DFT results

formula	symmetry	functional	result
FHSr	F-43m, #216	PET-OMat-S (machine-learned potential)	unit cell volume (12 atoms) 201.7 Å³
Al2Li15Si3	R3m, #160	PBE	unit cell volume (hexagonal axes) 914.4 Å³; number of atoms in the cell 60
B4Th	P4/mbm, #127	r2SCAN	unit cell volume 217.2 Å³; number of formula units Z 4
Bi24CuSb7Te48	Cm, #8	r2SCAN+rVV10	unit cell volume 5690 Å³; number of atoms in the cell 160; volume per atom 35.56 Å³
FeO6Sr2Ti	P4/mmm, #123	r2SCAN+U	unit cell volume (10 atoms) 116.9 Å³
LaPdYZn	Amm2, #38	r2SCAN+SOC	unit cell volume (8 atoms) 198.4 Å³
O25Ta3V7	P4/n, #85	r2SCAN	unit cell volume (70 atoms) 886.2 Å³
InGaO3	R3m	r2SCAN	unit cell volume (hexagonal axes) 172.7 Å³; number of formula units Z 3
AgGe2SnTe4	P2/m, #10	PET-OMat-S (machine-learned potential)	unit cell volume (Z = 1) 222.3 Å³
GaZn5Zr	P4/mmm, #123	r2SCAN	unit cell volume 119.2 Å³; number of formula units Z 1
Ba3FeO6Sb2	C2/m, #12	r2SCAN+U	unit cell volume 417.4 Å³; number of atoms in the cell 24
Al2H8Mg	C2/m, #12	r2SCAN+rVV10	unit cell volume (Z = 2) 207.7 Å³